First-principles data

| Formula | Symmetry | Case | Theory | Remark | Result |
|---|---|---|---|---|---|
| KCr5O8 | C2/m | - | HSE | - | calculated band gap 4.27 eV |
| GaAlAs2 | P3m1 | +1.5% biaxial strain in the (0001) plane | PBEsol on HSE06 bands+SOC | doubtful | hole mobility μ⊥ at 300 K (perpendicular to the strain plane) 189.2 cm² V⁻¹ s⁻¹ |
| amorphous LaAlO (atomic ratio La:Al:O = 20:20:60) | - | W at the Al position, average over sites | r²SCAN | the same calculation in HSE06 failed its lab check; a learned potential made the glass | (3+/2+) level relative to the valence band maximum 1.87 eV; (2+/+) level relative to the valence band maximum 2.47 eV; (+/0) level relative to the valence band maximum 2.76 eV; (0/-) level relative to the valence band maximum 3.38 eV; (2+/0) level relative to the valence band maximum 2.61 eV |
| TlBi2ScO6 | R3 | - | r²SCAN+SOC | - | electronic band gap at the r2SCAN+SOC level 2.66 eV |
| InGa2MoO6 | C2/c | - | r²SCAN+U and HSE06 | - | ε(0) 9.4 |
| cubic Zr2C | Fd-3m | (110) surface, ending in Zr over C and, on the other side, ending in Zr2C over Zr | r²SCAN | - | average surface energy of the two slab faces 2.62 J/m2; mean direction-averaged surface stress (tensile positive) 1.5 N/m |
| Fe2OF3 | Amm2 | - | r²SCAN+U and HSE06 | - | ν of the strongest IR band 491 cm⁻¹; integrated intensity of the strongest infrared absorption band 879 km/mol; ΣI_IR 2919 km/mol; highest longitudinal-optic (LO) polar mode frequency 708 cm⁻¹ |
| Ta2NbWSe8 | Pmm2 | Bi substituting for Se (next to 1 Ta and 2 W), 1 in 16 | LDA | - | near-Fermi-level density of states (DOS, window half-width ≈ 0.4 eV) 0.601 states/eV per atom |
| monoclinic HfO2 | P21/c | S on O's site next to interstitial Cu | r²SCAN | S_O–Cu_i(+6) may not be converged; a level of S_O–Cu_i may be missing | (6+/4+) level relative to the valence band maximum 0.25 eV |
| CoMnWO6 | P-31c | absolute temperature 300 K | r²SCAN+U | - | force from third-order IFCs as % of that from second-order IFCs at classical thermal displacements 14; 100 × τ_4ph⁻¹/τ_total⁻¹ for heat-carrying modes 5; percentage contribution of tunneling to thermal conductivity 5 |
| CuPdTe4 | P2/m | - | r²SCAN+rVV10 | - | Im ε_inter at ħω = 0.5 eV 44; Im ε_inter at ħω = 0.75 eV 46; Im ε_inter at ħω = 1 eV 40; Im ε_inter at ħω = 1.25 eV 27; Im ε_inter at ħω = 1.5 eV 19; Im ε_inter at ħω = 2 eV 16 |
| SrPtAl | Pnma | - | r²SCAN | - | Pt 5d PDOS per atom integrated over occupied states 9.3; platinum 5d band centre (filled states only, Fermi level at zero) -3.46 eV; Al 3p PDOS per atom integrated over occupied states 2.3; aluminum 3p band centre (filled states only, Fermi level at zero) -2.88 eV |
| YMnAlO5 | Pbam | - | r²SCAN+U and HSE06 | - | ε∞ 4.44; ε0 − ε∞ 7.73; n 2.11; refractive index anisotropy (Δn) 0.212; electronic zero-frequency reflectivity R(0) 0.127; electronic polarizability volume 10.7 Å³ per formula unit |
| Y2Ni4In3 | P-3m1 | - | PBEsol+SOC | - | near-Fermi-level density of states (DOS, window half-width ≈ 0.2 eV) 0.645 states/eV per atom |
| ScTi4Cu8Zn3 | Pm-3m | - | GGA-PBEsol | - | net spin moment 0.00 μB/atom |
| Fe13Ni3 | Amm2 | - | r²SCAN | - | volume 11.6 A^3/atom |
| YbZn2As2 | P-3m1 | (10-10) face, terminated by a half layer of ZnAs, with Yb beneath | r²SCAN | - | WF 3.98 eV |
| Sc2CoNi | Fm-3m | - | r²SCAN | - | dNN(Sc–Co) 2.73 Å; dNN(Sc–Ni) 2.73 Å |
| Na4Cr3VO8 | R-3m | - | r²SCAN+U | - | electron effective mass m* 9.80 mₑ |
| CsRb2MgBr5 | Immm | - | mBEEF | - | volume 38.2 A^3/atom |
| ReIr5 | Cmmm | - | LDA | - | ΔEf -0.11 eV atom⁻¹ |
| Fe3Co7 | P4/mmm | - | r²SCAN+rVV10 | - | imaginary part of the interband dielectric function averaged over 800–2500 nm 25.0; mean absorption cross section per unit volume of a small sphere in water at wavelengths from 700 to 1350 nm 6.0 μm² per μm³; mean absorption cross section per unit volume of a small sphere in water at wavelengths from 400 to 700 nm 14.4 μm² per μm³ |
| Cm(NO3)(OH)2 | P2_1 | - | r²SCAN+rVV10 | - | maximum spin moment within an atomic sphere 6.48 Bohr magnetons; total energy of the lowest non-AM ordering minus that of the lowest AM ordering -0.6 meV per magnetic atom |
| K2MgMnF6 | P4/mmm | - | HSE | - | largest unsigned sphere-projected magnetic moment among manganese sites 4.20 Bohr magnetons |